Calculated properties

Compound & Space group & Functional & Remark & Result \\
\hline
CuFeHf$_{2}$O$_{6}$ & Pc & r²SCAN+U & - & volume of the conventional unit cell (80 atoms) 951.2 Å³ \\
Sm$_{2}$Mn$_{3}$Sb$_{4}$S$_{12}$ & C2/m & RPBE & - & volume of the unit cell 985.7 Å³; number of formula units Z 2 \\
BaBiSbO4 & C2/m & MACE-MPA-0+D3(BJ) (machine-learned potential) & - & unit-cell volume (28 atoms) 588.5 Å³ \\
HoO(OH) & R3m & r²SCAN+rVV10 & - & unit cell volume (hexagonal axes) 148.9 Å³; number of atoms in the cell 12 \\
Mg$_{3}$Pt$_{2}$In$_{2}$ & R$\bar{3}$m & r²SCAN & - & conventional cell volume (hexagonal axes) 402.5 Å³; number of formula units Z 3; volume per atom 19.17 Å³ \\
Ga$_{27}$AsN$_{26}$ & I$\bar{4}$m2 & r²SCAN & - & unit cell volume (Z = 2) 1265 Å³ \\
hcp La & P6$_{3}$/mmc & GGA-PBEsol & - & volume of the unit cell (2 atoms) 68.88 Å³ \\
Mn6FeCu & Pm-3 & GGA-PBE & doubtful & volume of the unit cell 86.56 Å³; number of formula units Z 1; volume per atom 10.82 Å³ \\
Zn2TeO4F2 & P42/mnm & r²SCAN & - & volume of the unit cell (Z = 2) 205.6 Å³ \\
HfGeSi$_{4}$N$_{8}$ & I$\bar{4}$ & GFN1-xTB (tight binding) & - & cell volume V 316.6 Å³; number of atoms in the cell 28 \\
ScNi$_{2}$Au & P4/mmm & r²SCAN & - & volume of the unit cell 56.32 Å³; number of atoms in the cell 4; volume per atom 14.08 Å³ \\
Ir$_{2}$PdNiSi$_{3}$Ge & Pm & GGA-PBEsol & - & volume of the unit cell (Z = 1) 112.4 Å³; volume per atom 14.06 Å³ \\
Li$_{2}$Al$_{2}$Si$_{3}$GeO$_{12}$ & P1 & GGA-PBE & - & unit-cell volume 206.2 Å³; number of formula units Z 1 \\
Ti$_{3}$W$_{3}$SiGe$_{2}$ & P$\bar{6}$2m & PET-OMat-S (machine-learned potential) & - & conventional cell volume 140.3 Å³; number of formula units Z 1; volume per atom 15.59 Å³ \\
Ni$_{2}$Hf$_{3}$S$_{6}$ & P31m & r²SCAN & - & cell volume 198.9 Å³; number of formula units Z 1 \\
KAg$_{2}$AlF$_{6}$ & Fm$\bar{3}$m & MS0 & - & volume of the unit cell 600.8 Å³; number of atoms in the cell 40; volume per atom 15.02 Å³ \\